RhPtGe (rhodium platinum germanide) (No. 216) | PBEsol+DMFT | Sommerfeld parameter γ: 2.670 mJ/(mol K²)
Ba3Nb2TiO9 (P-3m1) | PBEsol+DMFT | Sommerfeld parameter γ: 14.74 mJ/(mol K²)
RuCu8 (I4/mmm) | PBEsol+DMFT | Sommerfeld parameter γ: 17.487 mJ/(mol K²)
Hf2Ir2CoNiAl2 (No. 115), uniaxial strain ∥ [100]: -2% | PBEsol+DMFT | Sommerfeld parameter γ: 22.088 mJ/(mol K²)
VMoO2 (R-3m) | PBEsol+DMFT | Sommerfeld parameter γ: 9.084 mJ/(mol K²)
intermetallic CaRhSn (No. 129) | PBEsol+DMFT | Sommerfeld parameter γ: 5.241 mJ/(mol K²)
intermetallic Co4NiIn5(110) surface (No. 123), d_slab = 4.4 Å | PBEsol+DMFT | Sommerfeld parameter γ: 192.5 mJ/(mol K²)
SmNi2Sb2 (samarium nickel antimonide) (No. 129), (100) slab, d_slab = 4.4 Å | PBEsol+DMFT (remark: not the ground state) | Sommerfeld parameter γ: 7.705 mJ/(mol K²)
intermetallic TiCu (No. 51) | PBEsol+DMFT | Sommerfeld parameter γ: 8.214 mJ/(mol K²) [measured: Cu0.5Ti0.5 (alloy, amorphous): Sommerfeld coefficient = 4.24 mJ/(mol K²) (melt-spun ribbon, pulse calorimetry)]
intermetallic Be5Fe (No. 216), uniaxial strain ∥ [001]: +1.5% | PBEsol+DMFT | Sommerfeld parameter γ: 26.868 mJ/(mol K²)
NiAl4Si (P4/mmm), on the lattice of PtAl4Si | PBEsol+DMFT | Sommerfeld parameter γ: 4.962 mJ/(mol K²)
TaVN (P3m1) | PBEsol+DMFT | Sommerfeld parameter γ: 4.170 mJ/(mol K²)
ScCu7O12 (scandium copper oxide) (No. 204) | PBEsol+DMFT | Sommerfeld parameter γ: 26.06 mJ/(mol K²)
LaRhAl4Si2 (P4/mmm) | PBEsol+DMFT | Sommerfeld parameter γ: 4.856 mJ/(mol K²)
intermetallic GdPdBi (No. 131) | PBEsol+DMFT | Sommerfeld parameter γ: 2.043 mJ/(mol K²)
LaRuFeP2 (lanthanum ruthenium iron phosphide) (No. 119), (100) slab, d_slab = 5.9 Å | PBEsol+DMFT | Sommerfeld parameter γ: 14.160 mJ/(mol K²)
VP (vanadium phosphide) (No. 109) | PBEsol+DMFT | Sommerfeld parameter γ: 0.604 mJ/(mol K²)
Ta2NbO6 (tantalum niobium oxide) (No. 136), (001) slab, d_slab = 13.0 Å | PBEsol+DMFT | Sommerfeld parameter γ: 14.481 mJ/(mol K²)
Ru2Ni3Al3Si2 (Amm2) | PBEsol+DMFT | Sommerfeld parameter γ: 6.32 mJ/(mol K²)
infinite-layer CaCuO2, uniaxially strained by +2% along [100], zero transverse strain | PBEsol+DMFT | Sommerfeld parameter γ: 4.136 mJ/(mol K²)
intermetallic Hf2Ni2Au (No. 127) | PBEsol+DMFT | Sommerfeld parameter γ: 6.255 mJ/(mol K²)
Mo3S2Se4 (P-3m1) | PBEsol+DMFT | Sommerfeld parameter γ: 8.307 mJ/(mol K²)
TaNb2Au6 (R-3m), at 6 GPa | PBEsol+DMFT | Sommerfeld parameter γ: 6.777 mJ/(mol K²)
Zr2VSi2 (zirconium vanadium silicide) (No. 127) | PBEsol+DMFT | Sommerfeld parameter γ: 8.335 mJ/(mol K²)
intermetallic FeCo4In5 (No. 123) | PBEsol+DMFT | Sommerfeld parameter γ: 61.00 mJ/(mol K²)
Y3Pd4As4 (yttrium palladium arsenide) (No. 71) | PBEsol+DMFT | Sommerfeld parameter γ: 8.15 mJ/(mol K²)
Nb2Pt2Se5Te3 (P3m1) | PBEsol+DMFT | Sommerfeld parameter γ: 20.21 mJ/(mol K²)
intermetallic Hf3Fe (No. 63) | PBEsol+DMFT | Sommerfeld parameter γ: 10.200 mJ/(mol K²)
HfNbPtS6 (P3m1), -3% biaxial strain in the (0001) plane | PBEsol+DMFT | Sommerfeld parameter γ: 5.931 mJ/(mol K²)
Ti2W3C5 (titanium tungsten carbide) (No. 38) | PBEsol+DMFT | Sommerfeld parameter γ: 18.99 mJ/(mol K²)
intermetallic Ta6OsRu (No. 123) | PBEsol+DMFT | Sommerfeld parameter γ: 8.592 mJ/(mol K²)
Sc2Rh6B (scandium rhodium boride) (No. 225) | PBEsol+DMFT | Sommerfeld parameter γ: 15.579 mJ/(mol K²)